Simulation summary

monoclinic H₂BOF₃·H₂O (space group P2₁/c) / r²SCAN+rVV10 / average H Bader charge: 0.67 e / average B Bader charge: 2.50 e / average O Bader charge: -1.30 e / average F Bader charge: -0.86 e
cubic trisodium thioantimonite (space group P2₁3) / r2SCAN meta-GGA / band center of the strongest IR absorption: 312 1/cm / band strength A of the most intense IR absorption: 443 km/mol / total infrared absorption intensity: 1911 km/mol / maximum polar-mode LO frequency ωLO: 355 1/cm
monoclinic InAl₃Cu₂Au₂Te₈ (space group C2) / PET-OMat-S (machine-learned potential) / volume per atom: 30.2 Å^3/atom
amorphous Zr₀.₆₇Ti₀.₃₃ alloy / r2SCAN meta-GGA (remark: a learned potential made the glass; some cells are partly ordered) / specific heat capacity in the harmonic approximation at 500 K: 0.319 kJ/(kg K) / specific heat capacity in the harmonic approximation at 600 K: 0.321 kJ/(kg K)
trigonal CdPdLi (space group P3m1) / r2SCAN meta-GGA / real relative permittivity (n² − k²) at 633 nm: -7.0 / imaginary part of the dielectric constant at a wavelength of 633 nm: 15
monoclinic C₁₄H₁₃NO₄S (space group P2₁) / r2SCAN meta-GGA / r2SCAN gap without SOC: 3.65 eV
beta-hafnium molybdate / r2SCAN meta-GGA / bulk modulus divided by modulus of rigidity: 2.22 / vl: 5.43 km s⁻¹ / shear sound velocity: 2.88 km s⁻¹ / Debye-averaged speed of sound: 3.22 km s⁻¹ / θD: 409 K / lower limit of lattice thermal conductivity: 1.1 W/m·K
Na3Ni(AsO4)(CO3) (space group P21/m) / r²SCAN+U / electron density-of-states effective mass: 1.6 m0 / 300 K effective density of conduction-band states NC: 5.2e+19 cm^-3 / separation between the lowest conduction band and the next one of the same spin: 0.02 eV / effective hole mass: 18 m0 / valence band DOS mass: 8.5 m0 / hole effective density of states (Nv) at 300 K: 6.2e+20 cm^-3